Simulation summary

1. CsInBr$_2$ [#15], (001) slab, 10.0 Å film: sX-LDA calculated minimum direct band gap 2.564 eV
2. ScHfCu$_2$Sn$_2$ [#156]: r²SCAN D(E$_F$) with spin-orbit interaction 0.38 per eV per atom
3. Ti$_2$WMoSe$_8$ [#44], Cd at the Ti position, 1 in 4: GFN1-xTB (tight binding) near-Fermi-level density of states (DOS, window half-width ≈ 0.4 eV) 0.584 states/eV per atom
4. Nb$_5$B$_6$ [#65], +1% uniaxial strain along [010]: mBEEF near-Fermi-level density of states (DOS, window half-width ≈ 0.4 eV) 0.284 states/eV per atom
5. EuGe2-type CaSi$_2$, (01$\bar{1}$1) slab, outermost layer Si, subsurface Ca: r²SCAN shift of the outer Si atoms toward the vacuum, relative to the slab midplane 0.11 Å
6. Li$_4$UO$_5$ [#87], Li monovacancy: r2SCAN with HSE06 band edges (remark: further charges may be stable) transition level ε(0/-) measured from the VBM 0.85 eV, transition level ε(0/-) measured down from the CBM 3.19 eV
7. YCr$_2$SiC [#63], (112) slab, outermost layer Cr, subsurface Si: r²SCAN surface energy σ 1.66 J m-2
8. TiTaV$_2$Ge$_2$ [#99]: GGA-PBEsol lowest q = 0 optical phonon frequency ν$_{opt}$ (minus sign if imaginary) 94.56 cm-1, ρ$_{ph}$(300 K) in the ab plane 19.99 μΩ-cm, c-axis ρ$_e$-ph at 300 K 39.98 μΩ-cm, electron-phonon coupling strength λ 0.319, electron mean free path (EMFP) at 300 K 6.929 nm
9. Sr$_4$Ru$_6$O$_{18}$Cl [#197]: r²SCAN log-log slope of magnetic moment versus volume 0.28, bulk modulus −V(∂P/∂V) 90.9 GPa
10. CuAgAsP$_3$ [#14], temperature: 600, bands: hse06, carriers: holes, doping: 19: AMSET without the carriers' screening of phonons (r2SCAN's bands fitted to HSE06's, with spin-orbit coupling) S (AMSET, p = 10¹⁹ cm⁻³, T = 600 K) 371 μV K⁻¹, peak thermoelectric power factor (PF) for holes along the most favorable axis calculated with AMSET at 600 K 90.4 μW/(cm K²), thermoelectric power factor (PF) anisotropy ratio, best/worst axis, with hole doping optimized for the best axis (AMSET, T = 600 K) 3.1
11. BaYb2Mo4O16 [C2/c]: r2SCAN shifted to the HSE06 gap refractive index along the b axis at 589 nm 1.98, principal refractive index at 589 nm (axis inclined 40° to c) 1.98, n(589 nm) at 42° from the a axis 1.99
12. TiW [#11]: r²SCAN elastic constant C$_{46}$ 0.0 GPa
13. RbNa2Sc(PO4)2 [P-3m1]: r²SCAN volume 13.0 A^3/atom
14. C$_8$H$_{20}$N$_{14}$Ni [#2]: r2SCAN+rVV10 formation energy relative to the convex hull 190 meV/atom, cohesive energy 4.26 eV atom⁻¹, mass density 1.80 g/cm³
15. CaAsSe$_3$ [#1]: HSE calculated band gap E$_g$ 1.67 eV
16. AlSiCN [#156]: r²SCAN elastic constant C$_{11}$ 469 GPa, elastic constant C$_{12}$ 120 GPa, elastic constant C$_{13}$ 80.5 GPa, elastic constant C$_{33}$ 458 GPa, elastic constant C$_{44}$ 127 GPa, elastic constant C$_{14}$ -7.1 GPa
17. VO(OH)2 [C2/c]: r2SCAN+U+rVV10 in-plane hole effective mass m*$_h$,∥ 6.9 m_e, effective hole mass for density of states calculations 9.1 m_e, N$_V$ (300 K) 6.9e+20 cm^-3, valence-band separation E$_{v1}$ − E$_{v2}$ within the VBM spin channel 0.00 eV, ΔE to VB top of opposite spin 1.69 eV
18. VFe2Pd6 [Fmmm]: PET-OMat-S (machine-learned potential) volume 14.4 A^3/atom
19. Cd$_5$Al$_2$ [#15]: r²SCAN lattice parameter a 13.62 Å, unit-cell parameter b 5.304 Å, c-axis length 8.013 Å, mass density 7.071 g/cm³, average nearest-neighbor distance 2.940 Å, β angle of the conventional unit cell 90.52 deg
20. beta-PaH3 [Pm-3n], (210) surface, ending in 2 H over H and, on the other side, ending in 4 H over PaH: r²SCAN mean surface energy γ 1.24 J m-2, half the trace of the mean surface stress tensor (tensile positive) 0.9 N/m
21. AuCd$_3$ [#185]: r²SCAN unscreened plasma energy of the conduction electrons 6.23 eV, lowest principal unscreened plasma frequency 5.47 eV, ħω of the lowest plasmon 8.35 eV, plasmonic quality factor −ε$_1$/ε$_2$ at 633 nm 0.55, solar absorptance of an opaque sample 26 %, visible transmittance T$_{vis}$ at a film thickness of 10 nm 12 %
22. TiNi$_6$Al$_6$ [#71]: r²SCAN elastic shear modulus 92.7 GPa, E 234 GPa, ν 0.26, mass density 5.65 g/cm³, bulk modulus −V(∂P/∂V) 161 GPa, universal anisotropy index A^U 0.35
23. ThCu4Al8 [I4/mmm]: r²SCAN magnetization M 0.00 μ_B/atom
24. Pm-3m PbTiO3(100) on P63mc BeO(10-10): r2SCAN+rVV10 work per unit area to separate the interface into two free surfaces 1.39 J m-2, minimum atom–atom distance between film and substrate 1.59 Å, interface dipole Δ -1.07 eV
25. Li$_2$FeTeO$_6$ [#1]: r2SCAN+U mean atoms-in-molecules (AIM) charge on Li 0.90 e, mean atoms-in-molecules (AIM) charge on Fe 2.02 e, mean atoms-in-molecules (AIM) charge on Te 3.44 e, mean atoms-in-molecules (AIM) charge on O -1.21 e
26. Sc$_3$AlN$_4$ [#59]: HSE calculated minimum direct band gap 1.316 eV
27. C$_{10}$H$_{16}$N$_6$S [#2]: r2SCAN+rVV10 shifted to the HSE06 gap long-wavelength refractive index 1.76, high-frequency dielectric constant 3.08, real refractive index (589 nm) 1.79, birefringence in the long-wavelength limit 0.209, refractive-index anisotropy at 589 nm 0.234, constringence 27
28. Mn4SiO7 [P63]: r2SCAN+U basal-plane hole effective mass 8.0 m_e, hole eff. mass (c direction) 5.0 m_e
29. Na$_3$LiP$_2$O$_7$ [#20], hole carriers: HSE06 with spin–orbit coupling (remark: The holes are so heavy that they may hop rather than move in bands, which the calculation assumes) thermoelectric power at 600 K and a carrier density of 1e+18 cm⁻³ 816 μV K⁻¹, thermoelectric power at 600 K and a carrier density of 1e+19 cm⁻³ 618 μV K⁻¹, thermoelectric power at 600 K and a carrier density of 1e+20 cm⁻³ 420 μV K⁻¹, thermoelectric power at 600 K and a carrier density of 1e+21 cm⁻³ 224 μV K⁻¹
30. BaTaNO$_2$ [#99]: LDA directional harmonic mean hole mass ⟨1/m$_h$*⟩⁻¹ 0.468 m_e
31. MgHf$_2$O$_5$ [#63], Li at the Mg position: r2SCAN with HSE06 band edges emission linewidth at 300 K for electron capture by the 0 charge state 0.80 eV
32. tetragonal PbTiO$_3$ [#99], interstitial O: r2SCAN with HSE06 band edges (remark: further charges may be stable) transition level ε(0/2-) measured from the VBM 1.20 eV, transition level ε(0/2-) measured down from the CBM 1.86 eV